DFT results

K3In2P3 [Cmcm, #63] by r²SCAN+rVV10 => slope of E_g versus pressure 19.6 meV/GPa, calculated change in band gap per unit volumetric strain -0.53 eV, calculated derivative of the smallest direct gap with respect to ln V -0.53 eV, bulk modulus (K) 27.1 GPa
CsBeAs [P63/mmc, #194] by PBEsol (remark: doubtful) => direction-averaged optical dielectric constant 8.390, zero-frequency electronic refractive index (directional average) 2.897
NdHO [P4/nmm, #129] by r2SCAN => G 61.1 GPa, tensile modulus 155 GPa, Poisson's ratio 0.27, ρ 6.17 g/cm^3, bulk modulus (K) 113 GPa, universal anisotropy index A^U 0.01
Zr10CoPd10Pb9Bi [Pmm2] by r2SCAN (remark: the magnetic order is undecided) => largest atomic magnetic moment 1.78 μ_B, magnetization 0.03 T, absolute spin polarisation at the Fermi level 13 %, energetic preference for ferromagnetism over the lowest-lying alternative ordering -1 meV per magnetic atom
LaCuO3 [R-3c], (10-11) surface, ending in half a plane of LaO over O, from the bulk band edges by r2SCAN => surface ionization energy 5.07 eV
FePd2Cu(110) surface [P4/mmm, #123], 3.8 Å film by SevenNet-0 (machine-learned potential) => surface energy γ 1.23 J/m²
chalcopyrite AgGaSe2, N on the Se site (N_{Se}), in the growth that favours it most by r²SCAN with HSE06 band edges (remark: further charges may be stable) => defect formation energy with E_F halfway between the VBM and CBM 2.54 eV
zinc-blende MgSe [F-43m], As on Se's site, in the growth that favours it most by r²SCAN+rVV10 with HSE06 band edges => defect formation energy with E_F halfway between the VBM and CBM 1.33 eV
Sr2NiCu3As4 [P-4m2, #115] by r2SCAN => interband contribution to ε_2 at 0.5 eV 78, interband contribution to ε_2 at 0.75 eV 49, interband contribution to ε_2 at 1 eV 17, interband contribution to ε_2 at 1.25 eV 8.0, interband contribution to ε_2 at 1.5 eV 7.9, interband contribution to ε_2 at 2 eV 4.6
Ag6Zn5Sn [P2/m, #10] by r2SCAN => electric field gradient V_zz at Sn -5.48 ×10²¹ V/m², Sn quadrupolar asymmetry parameter η_Q 0.24
chalcopyrite BeSnAs2 [I-42d], at 600 K by r2SCAN => phonon frequency below which 50% of the heat is carried 49 cm-1, phonon frequency below which 90% of the heat is carried 123 cm-1
Sn2Nb2O7 [C2/m] by r2SCAN => volume 14.3 Å^3/atom
CoNiIr [C2/m] by r2SCAN => DOS at the Fermi level (SOC included) 1.03 per eV per atom, cohesive energy with SOC 5.16 eV/atom
Mg2Zn3SSe4 [R3m], +1.6% biaxial strain in the (10-10) plane by PET-OMat-S (machine-learned potential) => lowest q = 0 optical phonon frequency ν_opt (minus sign if imaginary) 35.96 cm-1
In2ZrBr4Cl2 [C2/m, #12] by r²SCAN+rVV10 => magnitude of the Zr quadrupole coupling constant 25.6 MHz, highest zero-field quadrupole resonance frequency of the Zr nuclei 7.61 MHz, electric field gradient V_zz at Br 7.18 ×10²¹ V/m², Br quadrupolar asymmetry parameter η_Q 0.90, magnitude of the Br quadrupole coupling constant 53.6 MHz, highest zero-field quadrupole resonance frequency of the Br nuclei 30.2 MHz
Ir4Zn5Ga [C2/m, #12] by r2SCAN => Ir 5d orbital occupancy per atom 8.4, iridium 5d band centre (filled states only, Fermi level at zero) -2.82 eV, Zn 3d orbital occupancy per atom 10, zinc 3d band centre (filled states only, Fermi level at zero) -7.55 eV, Ga 4s orbital occupancy per atom 1.2, gallium 4s band centre (filled states only, Fermi level at zero) -8.13 eV